First-principles data

## NiMn2V3(PO4)6 [R3]
r²SCAN+U results
stiffness coefficient c11: 229 GPa
stiffness coefficient c12: 95.2 GPa
stiffness coefficient c13: 90.6 GPa
stiffness coefficient c33: 211 GPa
stiffness coefficient c44: 45.0 GPa
stiffness coefficient c14: -1.8 GPa

## MnCo7 [Fm-3m, No. 225], neutral missing cobalt atom (V_{Co}) (next to 12 Co), 32-atom supercell
PBEsol+DMFT results
maximum long-time d-shell magnetic moment in the paramagnetic phase: 2.512 μ_B
largest instantaneous d-shell magnetic moment: 3.006 μ_B